At the r2SCAN+U and HSE06 level, VMgSi2O6 [C2/c, No. 15] shows an electronic permittivity of 2.90, an ionic permittivity of 3.31, a refractive index of 1.70, a birefringence of 0.016, a reflectance below the gap of 0.068 and an electronic polarisability of 10.3 Å³ per formula unit.

At the r2SCAN and r2SCAN+rVV10 level, MoWSe4 [P-6m2, No. 187] shows an electronic permittivity of 12.3, an ionic permittivity of 0.21, a refractive index of 3.51, a birefringence of 1.344, a reflectance below the gap of 0.310 and an electronic polarisability of 23.4 Å³ per formula unit.

According to HSE06, KFe(HPO3)2 [P63mc] has an electronic permittivity of 2.82, a refractive index of 1.68, a birefringence of 0.146, a reflectance below the gap of 0.064 and an electronic polarisability of 13.6 Å³ per formula unit.

At the r2SCAN and r2SCAN+rVV10 level, rock salt CaPo shows an electronic permittivity of 6.84, an ionic permittivity of 5.41, a refractive index of 2.62, a birefringence of 0.000, a reflectance below the gap of 0.200 and an electronic polarisability of 10.8 Å³ per formula unit.

According to HSE06, epsilon-Ag2V4O11 [C2/m] has an electronic permittivity of 5.06, a lowest optical vibration at Γ of 49 cm⁻¹ and a highest vibration at Γ, with the longitudinal shift of 1076 cm⁻¹.

At the r2SCAN and r2SCAN+rVV10 level, SnS2O6F2 [P2_1/c, No. 14] shows an electronic permittivity of 2.76, an ionic permittivity of 8.58, a refractive index of 1.66, a birefringence of 0.067, a reflectance below the gap of 0.062 and an electronic polarisability of 13.7 Å³ per formula unit.

At the HSE06 level, Zn3MgO4 [Cm, No. 8] shows an electronic permittivity of 3.47, a refractive index of 1.86, a birefringence of 0.016, a reflectance below the gap of 0.091 and an electronic polarisability of 10.2 Å³ per formula unit.

According to HSE06, NbGaF6 [P312, No. 149] has an electronic permittivity of 2.42, a refractive index of 1.56, a birefringence of 0.058, a reflectance below the gap of 0.047 and an electronic polarisability of 10.8 Å³ per formula unit.